Computed values

- Cu₂CdGeTe₂Se₂ [C2, monoclinic], (311̄) slab: r2SCAN meta-GGA (remark: may be polar) surface energy γ 0.42 J/m^2
- FrBiTe₂ [R3̄m, rhombohedral]: r²SCAN+rVV10 ΔH_f -0.70 eV per atom